Calculated properties

Crystal & Space group & Case & Functional & Result \\
\hline
Pd$_2$AgSb & Fm$\bar{3}$m & (110)-oriented surface, 9.1 Å film & DFT (PBEsol) & E$_{surf}$ 0.92 J/m² \\
TiNbC & I41md & - & r2SCAN meta-GGA & mean atomic volume 13.6 Å3/atom \\